We ran DFT-r2SCAN on monoclinic TiAs2O7 (titanium pyroarsenate) (space group P2_1/c) and found that its average vibrational frequency of the titanium atoms is 312 cm-1, its average vibrational frequency of the arsenic atoms is 328 cm-1 and its average vibrational frequency of the oxygen atoms is 467 cm-1.
When a PtSn/a-ZrO2 gate stack is calculated with r2SCAN with HSE06 band edges (remark: a learned potential made the glass; doubtful), the hole Schottky barrier is 3.51 eV.
We ran r2SCAN+rVV10 on orthorhombic La2AgGaTe5 (space group Cmc2_1) and found that its elastic tensor component C44 is 19.0 GPa, its elastic tensor component C55 is 19.8 GPa and its elastic tensor component C66 is 21.8 GPa.
When monoclinic La2Zn2Ge (space group C2/m) is calculated with DFT-r2SCAN, the bare intraband plasma frequency ħω_p is 1.59 eV, the minimum Drude plasma frequency over polarization directions is 1.40 eV, the lowest bulk plasmon energy is 12.68 eV, the fraction of incident sunlight absorbed by an opaque specimen is 42 %, the daylight transmission at 10 nm thickness is 18 % and the hyperbolic window width is 0.00 eV.